Compound	Space group	Method	Remark	Result	experiment
low albite (NaAlSi3O8)	-	HSE06	-	electronic dielectric constant 2.31; optical index n 1.52; n_max − n_min 0.011; reflectance R (hν < E_g) 0.043; electronic polarisability 12.0 Å³ per formula unit	refractive index = 1.54 (albite, at 589 nm, birefringent, single value), size of the birefringence = 0.008 (albite, single crystal, visible)
Ga2 S4 Zn1	#111	r2SCAN	-	electronic dielectric constant 5.55; vibrational part of the static dielectric constant 3.31; optical index n 2.36; n_max − n_min 0.022; reflectance R (hν < E_g) 0.163; electronic polarisability 20.9 Å³ per formula unit	-
N2 S3 Sm4	#12	HSE06	-	electronic dielectric constant 5.76; optical index n 2.40; n_max − n_min 0.075; reflectance R (hν < E_g) 0.170; electronic polarisability 30.1 Å³ per formula unit	-
O3 Sb1 Sc1	#160	HSE06	-	electronic dielectric constant 4.09; optical index n 2.02; n_max − n_min 0.098; reflectance R (hν < E_g) 0.114; electronic polarisability 8.96 Å³ per formula unit	-
LaRhTe	F-43m	HSE06	-	electronic dielectric constant 13.0; optical index n 3.61; n_max − n_min 0.000; reflectance R (hν < E_g) 0.320; electronic polarisability 14.4 Å³ per formula unit	-
Be1 Cd3 S4	#121	HSE06	-	electronic dielectric constant 5.19; optical index n 2.28; n_max − n_min 0.019; reflectance R (hν < E_g) 0.152; electronic polarisability 24.5 Å³ per formula unit	-
stillwellite-type PrGeBO5	#144	HSE06	-	electronic dielectric constant 3.28; optical index n 1.81; n_max − n_min 0.050; reflectance R (hν < E_g) 0.083; electronic polarisability 9.86 Å³ per formula unit	-
Ca1 S3 Sn1	#148	r2SCAN	-	electronic dielectric constant 6.05; vibrational part of the static dielectric constant 7.36; optical index n 2.46; n_max − n_min 0.144; reflectance R (hν < E_g) 0.178; electronic polarisability 18.0 Å³ per formula unit	-
Ni2SiO4	Fd-3m	PBEsol+U	-	electronic dielectric constant 4.22; vibrational part of the static dielectric constant 4.53; optical index n 2.05; n_max − n_min 0.000; reflectance R (hν < E_g) 0.119; electronic polarisability 8.09 Å³ per formula unit	Ni2SiO4 (orthorhombic, Pnma): refractive index = 1.987 (at 589 nm, middle principal value)
Ca1 P2 Sn2	#194	r²SCAN and r²SCAN+rVV10	has imaginary modes	electronic dielectric constant 9.10; vibrational part of the static dielectric constant 3.66; optical index n 3.02; n_max − n_min 0.600; reflectance R (hν < E_g) 0.252; electronic polarisability 25.0 Å³ per formula unit	-
Cr1 Mo1 O7 V1	#2	r²SCAN+U and HSE06	-	electronic dielectric constant 4.02; vibrational part of the static dielectric constant 3.97; optical index n 2.00; n_max − n_min 0.132; reflectance R (hν < E_g) 0.112; electronic polarisability 16.7 Å³ per formula unit	-
Ni1 O8 P2 Sr1 Zn1	#2	r²SCAN+U and HSE06	-	electronic dielectric constant 2.91; vibrational part of the static dielectric constant 5.62; optical index n 1.71; n_max − n_min 0.049; reflectance R (hν < E_g) 0.068; electronic polarisability 14.2 Å³ per formula unit	-
Lu3 O24 Y13	#5	HSE06	-	electronic dielectric constant 3.56; optical index n 1.89; n_max − n_min 0.002; reflectance R (hν < E_g) 0.094; electronic polarisability 64.8 Å³ per formula unit	-
Ge1 In2 Li2 Se6	#9	HSE06	-	electronic dielectric constant 5.71; optical index n 2.39; n_max − n_min 0.160; reflectance R (hν < E_g) 0.168; electronic polarisability 41.3 Å³ per formula unit	-
double perovskite Ba2InSbO6	-	HSE06	-	electronic dielectric constant 4.04; optical index n 2.01; n_max − n_min 0.000; reflectance R (hν < E_g) 0.113; electronic polarisability 17.1 Å³ per formula unit	-
K3BiAs6Se12	P-3	r²SCAN and r²SCAN+rVV10	-	electronic dielectric constant 7.52; vibrational part of the static dielectric constant 6.04; optical index n 2.74; n_max − n_min 0.628; reflectance R (hν < E_g) 0.217; electronic polarisability 103 Å³ per formula unit	-